Simulation summary

PET-OMAD, anharmonic (SCPH), on a structure that the potential relaxed and DFT didn't run on MgS in F-43m, temperature: 300 finished: anharmonicity σ, without zero-point motion, at 300 K by SCPH in a learned potential = 0.23